Calculated properties

According to r2SCAN, tetragonal ZnTiZrHf in P4mm has a states at the Fermi level per eV per atom of its element (Hf 5d) of 0.58, a states at the Fermi level per eV per atom of its element (Zr 4d) of 1.14, a states at the Fermi level per eV per atom of its element (Ti 3d) of 1.33 and a states at the Fermi level per eV per atom of its element (Zn 3d) of 0.015.
According to r2SCAN, tetragonal CuNi₃Y₂Si₄ in P-4m2 has a states at the Fermi level per eV per atom of its element (Y 4d) of 0.48, a states at the Fermi level per eV per atom of its element (Ni 3d) of 0.35, a states at the Fermi level per eV per atom of its element (Cu 3d) of 0.12 and a states at the Fermi level per eV per atom of its element (Si 3p) of 0.26.
At the r2SCAN+U level, orthorhombic HoNiO₃ (holmium nickel oxide) in Pnma shows a states at the Fermi level per eV per atom of its element (Ho 5d) of 0.014, a states at the Fermi level per eV per atom of its element (Ni 3d) of 0.18 and a states at the Fermi level per eV per atom of its element (O 2p) of 0.13.
According to r2SCAN, tetragonal Zn₂NiSc₃ in P4/mmm has a states at the Fermi level per eV per atom of its element (Sc 3d) of 0.85, a states at the Fermi level per eV per atom of its element (Ni 3d) of 0.42 and a states at the Fermi level per eV per atom of its element (Zn 3d) of 0.018.
According to r2SCAN, Sc2GeN in R-3m has a states at the Fermi level per eV per atom of its element (Sc 3d) of 0.40, a states at the Fermi level per eV per atom of its element (Ge 4s) of 0.010, a states at the Fermi level per eV per atom of its element (Ge 4p) of 0.18 and a states at the Fermi level per eV per atom of its element (N 2p) of 0.018.
At the r2SCAN level, cubic ZnZr₃N in Pm-3m shows a states at the Fermi level per eV per atom of its element (Zr 4d) of 0.70, a states at the Fermi level per eV per atom of its element (Zn 3d) of 0.011 and a states at the Fermi level per eV per atom of its element (N 2p) of 0.035.
At the r2SCAN level, cubic WV₆Ge in Pm-3 shows a states at the Fermi level per eV per atom of its element (V 3d) of 0.75, a states at the Fermi level per eV per atom of its element (W 5d) of 0.50, a states at the Fermi level per eV per atom of its element (Ge 4s) of 0.009 and a states at the Fermi level per eV per atom of its element (Ge 4p) of 0.043.
According to r2SCAN, Y2PtSi3 in Imm2 has a states at the Fermi level per eV per atom of its element (Y 4d) of 0.61, a states at the Fermi level per eV per atom of its element (Pt 5d) of 0.19 and a states at the Fermi level per eV per atom of its element (Si 3p) of 0.19.
At the r2SCAN level, orthorhombic Al₄Au₄Y₃ in Immm shows a states at the Fermi level per eV per atom of its element (Y 4d) of 0.95, a states at the Fermi level per eV per atom of its element (Au 5d) of 0.072 and a states at the Fermi level per eV per atom of its element (Al 3p) of 0.33.
According to r2SCAN, monoclinic ZnPdY in C2/m has a states at the Fermi level per eV per atom of its element (Y 4d) of 0.98, a states at the Fermi level per eV per atom of its element (Pd 4d) of 0.14 and a states at the Fermi level per eV per atom of its element (Zn 3d) of 0.009.
At the r2SCAN level, hexagonal Al₆Ga₂Ni in P-62m shows a states at the Fermi level per eV per atom of its element (Ni 3d) of 0.12, a states at the Fermi level per eV per atom of its element (Ga 4s) of 0.019, a states at the Fermi level per eV per atom of its element (Ga 4p) of 0.18 and a states at the Fermi level per eV per atom of its element (Al 3p) of 0.13.
According to r2SCAN, trigonal In₂Cu₄Ti₃ in P-3m1 has a states at the Fermi level per eV per atom of its element (Ti 3d) of 0.80, a states at the Fermi level per eV per atom of its element (Cu 3d) of 0.072, a states at the Fermi level per eV per atom of its element (In 5s) of 0.005 and a states at the Fermi level per eV per atom of its element (In 5p) of 0.13.